We ran r²SCAN on thallium borohydride (Pnma) and found that its total spin moment is 0.00 μB/formula unit.
When trippkeite (copper(II) metaarsenite) is calculated with LDA, the total spin moment is 0.00 μB/formula unit.
We ran r²SCAN on Co₅In₁₁ (P2/m) and found that its total spin moment is 4.03 μB/formula unit.
We ran r²SCAN on ErAuIn (P6̄2m) (remark: 4f moments left out) and found that its total spin moment is 0.00 μB/formula unit.
When Fe₆Ni₃SiGe₂ (Imm2) is calculated with HSE06 (remark: another spin order may be lower), the total spin moment is 18.0 μB/formula unit.
When BaCu₄S₄ (I4/m) is calculated with r²SCAN, the total spin moment is 0.00 μB/formula unit.
We ran r2SCAN+U on CaCuAs₂O₇ (P2₁/c) and found that its total spin moment is 0.00 μB/formula unit.
We ran r²SCAN on NaCu₂U₂S₆ (P1̄) and found that its total spin moment is 3.00 μB/formula unit.
We ran HSE06 on SrV2O5 (Pmmn) and found that its total spin moment is 0.00 μB/formula unit.
We ran r²SCAN on Ti₂NbVO₈ (P1) (remark: another spin order may be lower) and found that its total spin moment is 2.00 μB/formula unit.
We ran r²SCAN on Hf₃Zr₃TcBi₂ (P6̄2m) (remark: the magnetic order is undecided) and found that its total spin moment is 0.30 μB/formula unit.
When Ti₆IrCo (I4/mmm) is calculated with GAM (remark: another spin order may be lower), the total spin moment is 0.63 μB/formula unit.
When CaBiI (C2/m) is calculated with r2SCAN+rVV10, the total spin moment is 0.00 μB/formula unit.
We ran r²SCAN on CoNi₂Si₂ (I4/mmm) (remark: another spin order may be lower) and found that its total spin moment is 2.08 μB/formula unit.
When Ba₃InN (Pm3̄m) is calculated with PBE, the total spin moment is 0.00 μB/formula unit.
We ran PBEsol on ZrMn₂Ga₃ (P4/mmm) and found that its total spin moment is 0.00 μB/formula unit.
We ran r2SCAN+rVV10 on Sr₂CaSnN (P4/mmm) and found that its total spin moment is 0.00 μB/formula unit.
When Zr6MnBi2 (P-62m) is calculated with WC (remark: other calculations of this phase find no net moment), the total spin moment is 0.80 μB/formula unit.
We ran mBEEF on DyZnAl (P6̄2m) (remark: another spin order may be lower) and found that its total spin moment is 4.86 μB/formula unit.
When KRhBi (P4/nmm) is calculated with r²SCAN, the total spin moment is 0.00 μB/formula unit.
We ran HSE06 on Ba3MoN4 (Pbca) and found that its total spin moment is 0.00 μB/formula unit.
We ran r²SCAN on NiAgRh3 (Cm) (remark: another spin order may be lower) and found that its total spin moment is 1.63 μB/formula unit.
When ScNb3H8 (Pm-3m) is calculated with r²SCAN, the total spin moment is 0.00 μB/formula unit.
We ran r²SCAN on KSr₃Nb₄O₁₂ (Im3̄m) and found that its total spin moment is 0.00 μB/formula unit.